ordered ZnS0.25Se0.5Te0.25 (space group Amm2); SCAN; calculated direct band gap: 1.140 eV
zincblende GaP (space group F-43m), -2.25% equibiaxial strain in (001), other strain components zero; PBE+D3(BJ); calculated direct band gap: 2.226 eV [lab value: unstrained GaP (F-43m): smallest direct gap 2.78 eV (298 K, at zone centre)]
Sc(OH)2Br (space group P42212); r2SCAN+rVV10; density: 3.40 g/cm³; formation energy with respect to competing phases: 39 meV per atom; cohesive energy: 4.73 eV per atom
GaAlBP3 (space group P3m1); GGA-PBE; direction-averaged hole mass mh (harmonic mean): 0.268 m_e
Rb2PdPo2 (space group Immm); HSE; magnetization M: 0.00 μ_B/atom
CaNi4O8 (space group R-3m); r2SCAN+U; density: 4.32 g/cm³
TiVB2 (space group P4/mmm), on the lattice of TiVC2; MACE-MPA-0 (machine-learned potential) (remark: without LO-TO splitting); top zone-centre optical mode: 795 cm^-1
Sc2InN3 (space group I4/mmm), +1.2% [001] uniaxial strain; GGA-PBEsol; elastic constant C33: 297.0 GPa; elastic constant C44: 135.4 GPa; energy difference ΔE with respect to the unstrained lattice: 1.300 meV per atom; uniaxial tensile stress (negative in compression): 3.098 GPa; VRH Poisson's ratio: 0.225; aggregate compressional wave velocity VP: 7.929 km s⁻¹
Cs2AgAuCl6 (space group I4/mmm); r²SCAN (remark: or more); m*e along the heaviest axis: 50 m_e; max(me*, mh*) over all directions: 50 m_e
Ag3Mo2O8 (space group P-1); r²SCAN; magnetization M: 0.00 μ_B/atom
AgBiTeI2 (space group P3m1); r2SCAN+D4; density: 6.21 g/cm³; formation energy with respect to competing phases: 35 meV per atom
BaRuBH (space group P4/nmm), compare: mixture; BEEF-vdW against the same mixture; BEEF-vdW decomposition energy ΔEd (compound minus competing-phase mixture): 31 meV per atom
Mg2GeO4 (space group Fd-3m), +2.25% biaxial strain in the (001) plane, other dimensions held; rigid-ion Morse (force field); energy difference ΔE with respect to the unstrained lattice: 11.60 meV per atom; mean in-plane stress σ∥ (positive = tensile): 7.465 GPa
CaReO3 (space group Pnma), transition: Néel; r2SCAN linear response; θCW (linear response): -861 K; magnon band width W_mag (linear-response method): 239 meV; spin-wave velocity vsw from linear-response theory: 83.8 km s⁻¹
HfNbCN (space group P4/mmm); GGA-PBE; magnetization M: 0.00 μ_B/atom
NASICON-type NaTi2(AsO4)3; HSE; calculated band gap: 4.33 eV